Simulation summary

Within r2SCAN meta-GGA, Ba₈Pd₃Pt₂ (C2/m, no. 12) is found to have a unit cell volume of 1089 Å³, a number of atoms in the cell of 26 and a volume per atom of 41.88 Å³.

Li₄H₃I (Pm3̄m, no. 221) was studied in PET-OMAD-S (machine-learned potential), where its unit-cell volume equals 125.6 Å³ and its number of formula units Z equals 1.

Within optB88-vdW, Ca4MgZnP2As2 (Cm) is found to have a conventional cell volume (20 atoms) of 477.2 Å³.

Within MS1, BeTe (Fm-3m) is found to have a cell volume of 150.2 Å³ and a number of formula units Z of 4.

Sn₂TiTe₆ (C2/m, no. 12) was studied in rev-vdW-DF2, where its unit cell volume (Z = 2) equals 570.2 Å³.

HfAs₂ (Pnma, no. 62) was studied in r2SCAN meta-GGA, where its unit cell volume (12 atoms) equals 225.6 Å³.

LuInC₃N₆ (R3c, no. 161) was studied in rev-vdW-DF2, where its unit cell volume (hexagonal axes) equals 982.3 Å³ and its number of atoms in the cell equals 66.

MgGeTl₂In₂O₈ (Cm, no. 8) was studied in DFT (PBEsol), where its cell volume V (Z = 2) equals 402.0 Å³ and its volume per atom equals 14.36 Å³.

delafossite AgInO2 (R-3m) was studied in DFT (PBE), where its unit-cell volume (hexagonal axes, Z = 3) equals 184.1 Å³.

Within DFT (PBE), W₂PtAl₅ (P4/mmm, no. 123) is found to have a unit cell volume of 123.5 Å³ and a number of formula units Z of 1.

Within r2SCAN meta-GGA, FeCo₃Pt₂ (Cmmm, no. 65) is found to have a unit cell volume (Z = 2) of 154.1 Å³.

TiV2Si2 (P4/mbm) was studied in r2SCAN meta-GGA, where its volume of the conventional unit cell equals 135.5 Å³ and its number of atoms in the cell equals 10.

Hg3Bi2P4 (P4/mmm) was studied in r²SCAN+rVV10, where its volume of the unit cell equals 214.5 Å³ and its number of atoms in the cell equals 9.

Within SevenNet-0 (machine-learned potential), CdCoNiPb (F4̄3m, no. 216) is found to have a unit cell volume (16 atoms) of 261.1 Å³ and a volume per atom of 16.32 Å³.

CsCaP (P4/nmm, no. 129) was studied in r2SCAN meta-GGA, where its unit cell volume (Z = 2) equals 208.9 Å³.

ZrRuN₂ (R3̄m, no. 166) was studied in DFT (PBE), where its unit cell volume (hexagonal axes, 12 atoms) equals 127.6 Å³.